Simulation summary

Crystal; Space group; Case; observed; Functional; Result
CrBaHO2; Amm2; -; -; r²SCAN; net spin moment 0.00 μB per atom
GaSb–GaAs alloy (10% GaAs) doped with Be to 10^20.23 cm⁻³ and grown at 480 °C at anion share 0.7; -; -; -; r2SCAN; "decimal logarithm of the hole number density per cubic centimetre 20.23; EA − EV 0.0110 eV; log10 of the compensating charge concentration in cm⁻³ 13.28; μ − μ_sat -0.0557 eV"
K2P3; Fmmm; -; -; a learned potential, quasi-harmonic to first order, on a structure that the potential relaxed and DFT didn't; "αL (directional avg., 300 K, ML potential) 28.9 ppm/K; average Grüneisen parameter at room temperature from a machine-learning potential 1.35; MLIP-predicted isochoric thermal pressure coefficient at room temperature 1.82 MPa/K; linear thermal expansion coefficient along the a axis at room temperature from a machine-learning potential 39.7 ppm/K; αb (300 K, MLIP) 23.2 ppm/K; thermal expansion coefficient along the c axis at room temperature from a machine-learned potential 24.0 ppm/K"
nantokite (copper monochloride); -; uniaxial strain ∥ [001]: +1%; -; RPBE; lowest zone-center optical phonon frequency (negative if imaginary) 100.9 cm-1
HfSeIBr; Pnma; -; -; r2SCAN+rVV10; atomic volume 32.1 A^3/atom
HgCuSBr; Pna21; -; -; r2SCAN+rVV10; calculated band-gap energy 1.07 eV
GaInTi6N2; Fm-3m; -; -; r²SCAN; "density ρ 5.85 g/cm3; energy relative to competing phases 50 meV per atom; E_coh 5.30 eV atom⁻¹; Fermi-level density of states 0.90 per eV per atom"
PbGeS2; Pmc21; -; -; r2SCAN, of the electrons alone; "birefringence magnitude 0.215; refractive index n 3.405"
beta-dimagnesium silicide; -; uniaxial strain ∥ [111]: -2.4%; unstrained Mg2Si (fluorite, Fm-3m): smallest direct gap = 2.1 eV (Γ15 to Γ1 transition, from optical spectra); HSE03; calculated smallest direct gap 2.328 eV
SbAsTe3; P31; -; -; HSE; calculated minimum direct band gap 0.80 eV
Ti2Ga; P63/mmc; -; -; r²SCAN; DOS within ~0.2 eV of EF 1.068 states/eV per atom
(010)-oriented SnGe2SeTe2 surface; Cm; 8.5 Å slab; -; HSE06@PBE; calculated band-gap energy 1.20 eV